Computed values

Formula	Space group	Case	Theory	Remark	Number of unpaired spins in charge state +1	Number of unpaired spins in charge state 0
orthorhombic rubidium molybdenyl iodate	Pna2₁, orthorhombic	Ba incorporated on the Rb sublattice (Ba_{Rb})	r2SCAN with HSE06 band edges	further charges may be stable	0.00	1